First-principles data

Within r2SCAN, BaInIO6 (space group P312) is found to have a principal EFG component V_zz at the Ba site of -10.2 ×10²¹ V/m², an asymmetry parameter of the electric field gradient at Ba of 0.00, a magnitude of the Ba quadrupole coupling constant of 58.3 MHz, a maximum barium nuclear quadrupole resonance (NQR) frequency of 29.1 MHz, a principal EFG component V_zz at the In site of 7.55 ×10²¹ V/m² and an asymmetry parameter of the electric field gradient at In of 0.00. Within r2SCAN, In3Al3P2Sb4 (space group P3m1) is found to have a lowest ω_opt(Γ) (< 0 if imaginary) of 29.12 cm^-1. Within r2SCAN, Ti3Mn4Si4 (space group Immm) is found to have a plasma frequency ω_p of 1.68 eV, an rms Fermi velocity ⟨v_F²⟩^(1/2) of 1.98 ×10⁵ m/s, a product of resistivity and mean free path of 38.0 ×10⁻¹⁶ Ω m², a minimum unscreened plasma frequency of 1.49 eV, a ħω_p (max) of 1.83 eV and a product of resistivity and electron mean free path along the most favourable axis of 33.1 ×10⁻¹⁶ Ω m². Sr3Al2NpO9 (space group P-3m1) was studied in r2SCAN, where its net spin moment equals 0.00 μB per atom. G-La2Si2O7 (T/K = 600) was studied in r2SCAN, where its phonon thermal conductivity along the a axis equals 0.99 W/(m·K), its lattice thermal conductivity along [010] equals 1.1 W/(m·K) and its κ_L,c equals 1.2 W/(m·K). TiGe2O6 (space group C2/c) was studied in r2SCAN, where its E above hull equals 51 meV per atom, its cohesive energy per atom equals 5.55 eV atom⁻¹ and its mass per unit volume equals 4.15 g/cm³. Within r²SCAN+rVV10, AuIr2Te4 (space group Fd-3m) is found to have a principal EFG component V_zz at the Te site of 5.21 ×10²¹ V/m² and an asymmetry parameter of the electric field gradient at Te of 0.00. Within HSE06, a (010)-oriented surface of ZnSnSbP (space group Cc) (outermost layer Zn, subsurface P, from the bulk band edges) is found to have a surface EA of 4.09 eV. Within HSE06, NaLiIn2Te4 (space group I-4) is found to have a calculated minimum direct band gap of 2.22 eV, a calculated fundamental gap including spin–orbit effects of 1.96 eV and a calculated direct gap E_g,dir with spin-orbit coupling included of 1.96 eV. orthorhombic HfGeTe4(010)/cubic GaN(110) was studied in r²SCAN+rVV10, where its separation work equals 0.348 J/m2, its shortest distance across the interface equals 2.14 Å and its dipole potential step across the interface equals -0.244 eV. cubic Fe4N(110)/trigonal Te(10-10) was studied in r²SCAN+rVV10, where its shortest distance across the interface equals 2.65 Å and its dipole potential step across the interface equals -0.78 eV. Within HSE06, C on the N site in cubic Mg3N2 (at (0, 0, 0), Wyckoff 8a) is found to have a (3+/+) level relative to the valence band maximum of 0.10 eV, a (3+/+) level's depth below the conduction band minimum of 2.65 eV, a (+/0) level relative to the valence band maximum of 0.83 eV, a (+/0) level's depth below the conduction band minimum of 1.92 eV, a (0/-) level relative to the valence band maximum of 1.62 eV and a (0/-) level's depth below the conduction band minimum of 1.14 eV.